PBE gives CdZnSSe (R3m) a unit cell volume (hexagonal axes, 12 atoms) of 297.3 Å³ and a volume per atom of 24.78 Å³.

MS0 predicts that SrCaHf2O6 (Imm2) has a unit cell volume of 264.3 Å³, a number of formula units Z of 2 and a volume per atom of 13.21 Å³.

HSE06 gives ScV2Ga4 (I4/mmm) a unit cell volume of 214.2 Å³, a number of atoms in the cell of 14 and a volume per atom of 15.30 Å³.

PET-OMAD-S (machine-learned potential) predicts that Ir2CuAl6 (P-3m1) has a unit cell volume of 147.8 Å³, a number of formula units Z of 1 and a volume per atom of 16.42 Å³.

vdW-DF3-opt1 gives Ag3Pd (Pm-3m) a unit cell volume of 65.27 Å³ and a number of atoms in the cell of 4.

PET-OMAD-S (machine-learned potential) predicts that TaNb5CN5 (P3m1) has a unit cell volume of 127.7 Å³ and a number of formula units Z of 1.

r²SCAN+rVV10 gives B2 KBr a unit cell volume of 60.78 Å³, a number of atoms in the cell of 2 and a volume per atom of 30.39 Å³.

SG4 predicts that CaNiC2 (Amm2) has a unit cell volume (8 atoms) of 97.55 Å³.

r²SCAN+rVV10 predicts that NaTa6Nb2Ge8Sb8 (P4/nmm) has a unit cell volume of 968.0 Å³ and a number of atoms in the cell of 50.

PBEsol predicts that CaScCu2Ga2 (P-3m1) has a unit cell volume of 108.0 Å³ and a number of atoms in the cell of 6.

SevenNet-l3i5 (machine-learned potential) predicts that Li2P3 (C2/m) has a unit cell volume of 380.5 Å³, a number of atoms in the cell of 20 and a volume per atom of 19.02 Å³.

PET-OMat-S (machine-learned potential) gives In3GaAl2N3AsP2 (P1) a unit cell volume (12 atoms) of 219.3 Å³ and a volume per atom of 18.28 Å³.

r2SCAN predicts that Ba3NF3 (Pm-3m) has a unit cell volume (Z = 1) of 167.6 Å³.

PET-MAD-S 1.6 (machine-learned potential) gives Mg5ZnS2Te4 (P3m1) a unit cell volume of 346.8 Å³ and a number of atoms in the cell of 12.

PBEsol+D3 gives SnSiC2 (R3m) a unit cell volume (hexagonal axes, 12 atoms) of 157.7 Å³.

r²SCAN+rVV10 predicts that C10H18N4O4S3 (P-1) has a unit cell volume (Z = 2) of 769.9 Å³ and a volume per atom of 9.870 Å³.

LAK gives Fe3Si (Pm-3m) (remark: doubtful) a unit cell volume (Z = 1) of 49.11 Å³.

PBEsol predicts that FeCl3 (Pm-3m) has a unit cell volume of 102.8 Å³ and a number of atoms in the cell of 4.

PET-MAD-S 1.6 (machine-learned potential) gives Ag2PdAl (F-43m) a unit cell volume of 255.0 Å³, a number of formula units Z of 4 and a volume per atom of 15.94 Å³.

PBE predicts that Sm4O4Se3 (Amm2) has a unit cell volume (22 atoms) of 429.4 Å³.

PBEsol gives MgSc2SnO (P4/mmm) a unit cell volume (5 atoms) of 94.09 Å³.

r2SCAN predicts that Cd3Zn3Te2S2Se2 (Cm) has a unit cell volume of 633.8 Å³ and a number of atoms in the cell of 24.

r²SCAN+rVV10 gives YInSn2Cl8 (P-1) a unit cell volume (Z = 1) of 355.4 Å³.

LDA predicts that NiGe (Pm-3m) has a unit cell volume (Z = 1) of 24.36 Å³.

MACE-MPA-0+D3(BJ) (machine-learned potential) predicts that Cu2Sb2O2SSe (P4mm) has a unit cell volume of 122.9 Å³ and a number of atoms in the cell of 8.

r2SCAN predicts that FeNi15Sb4 (P4/mmm) has a unit cell volume of 244.8 Å³ and a number of formula units Z of 1.

PBE+D3(BJ) predicts that GeO2 (P-3m1) has a unit cell volume of 33.80 Å³ and a number of atoms in the cell of 3.

revTPSS predicts that hcp Ho has a unit cell volume of 60.12 Å³ and a number of atoms in the cell of 2.

r2SCAN gives Na3CuFe2O6 (C2) a unit cell volume (Z = 2) of 252.2 Å³.

RPBE gives Mg2CdHgTe4 (Cm) a unit cell volume of 593.9 Å³ and a number of formula units Z of 2.

r2SCAN gives Lu2MgBi3 (P6_3/mcm) a unit cell volume of 358.6 Å³ and a number of atoms in the cell of 12.

PBE predicts that 2H-CuGaO2 (P63/mmc) has a unit cell volume of 91.47 Å³ and a number of atoms in the cell of 8.